Simulation summary

Compound; Symmetry; Theory; Result
cubic GePt; P213; DFT-PBEsol; "cell volume V 128.5 Å³; number of atoms in the cell 8"
rhombohedral MgPb2Sn2Te5; R-3m; DFT-r2SCAN; "cell volume V (hexagonal axes) 967.4 Å³; number of atoms in the cell 30"
rhombohedral NSnTi2; R3m; OFR2; "cell volume V (hexagonal axes) 169.3 Å³; number of atoms in the cell 12"
orthorhombic S2SeTeZn4; Amm2; r2SCAN+rVV10; "cell volume V 354.9 Å³; number of atoms in the cell 16"
hexagonal FeLiSe2; P63mc; DFT-PBEsol; "cell volume V 129.9 Å³; number of atoms in the cell 8; volume per atom 16.24 Å³"
C15 V2Zr; -; AM05; "cell volume V 384.9 Å³; number of atoms in the cell 24"
monoclinic Cd2SSeTe2Zn2; Pm; r2SCAN+SOC; "cell volume V 222.0 Å³; number of atoms in the cell 8"
tetragonal AsLaRhSi2; I4mm; DFT-r2SCAN; "cell volume V 187.8 Å³; number of atoms in the cell 10"
rhombohedral GeSiSn3; R3m; optB88-vdW; "cell volume V (hexagonal axes) 916.5 Å³; number of formula units Z 6"
beta-MoSi2; P6222; DFT-PBE; "cell volume V (9 atoms) 122.1 Å³; volume per atom 13.57 Å³"
trigonal CGePb; P3m1; WC; "cell volume V 118.1 Å³; number of formula units Z 2"
orthorhombic CN4Si2; Aea2; r2SCAN+rVV10; "cell volume V 366.5 Å³; number of formula units Z 4"
AuIn2; Fm-3m; DFT-PBE; "cell volume V 298.8 Å³; number of atoms in the cell 12; volume per atom 24.90 Å³"
monoclinic HfN2O4Y2Zr; C2; MACE-MPA-0+D3(BJ) (machine-learned potential); "cell volume V 264.6 Å³; number of formula units Z 2"
tetragonal CoNi8; I4/mmm; HISS; cell volume V (18 atoms) 206.6 Å³
AgBr2; P4/nmm; rev-vdW-DF2; "cell volume V 157.8 Å³; number of atoms in the cell 6; volume per atom 26.30 Å³"
orthorhombic Ge3HfO8; Cmmm; DFT-r2SCAN; cell volume V (24 atoms) 243.1 Å³
CoNiAs; P-62m; DFT-PBEsol; "cell volume V 105.2 Å³; number of atoms in the cell 9"
rhombohedral O6Sc3V; R-3; r2SCAN+rVV10; "cell volume V (hexagonal axes, 60 atoms) 683.4 Å³; volume per atom 11.39 Å³"
orthorhombic Mg3Se2Te2Zn; Cmmm; DFT-PBEsol; "cell volume V 362.4 Å³; number of formula units Z 2; volume per atom 22.65 Å³"
tetragonal MoO12W3; P4mm; vdW-DF-C09; "cell volume V 222.7 Å³; number of formula units Z 1"
monoclinic C3GeSi2; Cm; vdW-DF2; cell volume V (Z = 2) 144.5 Å³
orthorhombic HfIrSi; Pnma; DFT-r2SCAN; "cell volume V (12 atoms) 188.2 Å³; volume per atom 15.68 Å³"
triclinic MoO2Sc; P-1; DFT-r2SCAN; cell volume V (72 atoms) 889.9 Å³
tetragonal CdH6Li2Sr; P4/mmm; DFT-PBE; "cell volume V 99.96 Å³; number of formula units Z 1; volume per atom 9.996 Å³"
In2BiSbO8; Immm; MACE-MPA-0 (machine-learned potential); "cell volume V 320.9 Å³; number of atoms in the cell 24"
orthorhombic CaGa6Ni2Pd2; Amm2; DFT-PBEsol; "cell volume V 342.3 Å³; number of atoms in the cell 22"
orthorhombic Co2Ni3RhSc6; Immm; DFT-r2SCAN; cell volume V (Z = 2) 372.8 Å³
Mg2RuIn; Cmcm; DFT-PBEsol; "cell volume V (Z = 4) 305.3 Å³; volume per atom 19.08 Å³"
monoclinic LiMg3NiO5; Cm; r2SCAN+U; cell volume V (20 atoms) 177.4 Å³
monoclinic PtS6TaW; Cm; rev-vdW-DF2; "cell volume V 341.8 Å³; number of atoms in the cell 18"
tetragonal Al3PdTh; I4mm; DFT-r2SCAN; "cell volume V 196.6 Å³; number of atoms in the cell 10; volume per atom 19.66 Å³"